PBEsol + SOC predicts that 1T-silicon ditelluride (space group #164) has a phonon cutoff energy of 38 meV.
r2SCAN+rVV10 with HSE06 band edges gives a missing Al atom (VAl) in K3Al2As3 (space group #11) (remark: further charges may be stable) an E_ZPL (electron capture, initial charge -2) of 0.55 eV, a relaxation energy for electron capture in charge state -2 of 0.36 eV, an average phonon energy for electron capture in charge state -2 of 25 meV, a lower limit on the Huang–Rhys factor for electron capture by a center of charge -2 of 14.4 and a classical NMP barrier (e⁻ capture, initial charge state -2) of 0.02 eV.
r2SCAN+U gives Fe2(PO4)Cl (space group #15) a pressure derivative of the band gap of -29.2 meV/GPa, a calculated dE_g/d ln V of 2.67 eV, a calculated volume deformation potential of the minimum direct band gap of 2.65 eV, a log-log slope of magnetic moment versus volume of 0.04 and a modulus of hydrostatic compression of 91.4 GPa.
HSE06 hybrid DFT predicts that BaAu2BAs (space group #107) has a formation energy from the elements of -0.24 eV per atom.